First-principles data

[HSE06] rhombohedral Na2LiNpI6 (sodium lithium neptunium iodide) [#146]: calculated band gap = 3.47 eV
[HSE06] monoclinic LiMn3Cl8 (lithium manganese chloride) [#12]: calculated band gap = 0.36 eV
[HSE06] tetragonal Ta2NiRuSn2 intermetallic [#122]: calculated band gap = 0.64 eV
[HISS] Si2Ge3 [R-3m]: calculated band gap = 1.18 eV; vs measured: Si0.4Ge0.6 (alloy, amorphous): optical gap = 1.41 eV (film, hydrogenated alloy)
[HSE06] tetragonal Cu2NiGeTe4 [#121]: calculated band gap = 0.00 eV
[r2SCAN] tetragonal Ca3ZnZr2Ti2O12 [#86]: calculated band gap = 2.73 eV
[HSE06] tetragonal Ni5GaP (nickel gallium phosphide) [#123], (100) plane strained biaxially by +2%, remaining dimensions unchanged: calculated band gap = 0.00 eV
[HSE06] orthorhombic RbTlF2 (rubidium thallium fluoride) [#26]: calculated band gap = 3.96 eV
[PBEsol] trigonal Nb2VC3 (niobium vanadium carbide) [#164]: calculated band gap = 0.00 eV
[HSE06] rock-salt LaP [#225]: calculated band gap = 0.13 eV
[HSE06] CsH2N, (110) film, thickness ≈ 10 Å, indices referred to the ordered cell: calculated band gap = 2.76 eV
[r2SCAN+U] triclinic Cu2AsO4 [#2]: calculated band gap = 0.78 eV